DFT results

Hf2MoIn in P4/mmm / rSCAN / unit cell volume: 79.45 Å³ / number of formula units Z: 1 / volume per atom: 19.86 Å³
TiO2 in P3221 / PBE / unit cell volume (9 atoms): 181.4 Å³
K3CsH4 in Pm-3m / r²SCAN+D3(BJ) / unit cell volume: 201.1 Å³ / number of formula units Z: 1
Ag2AlInSe4 in C2 / PBEsol / unit cell volume: 410.5 Å³ / number of atoms in the cell: 16 / volume per atom: 25.66 Å³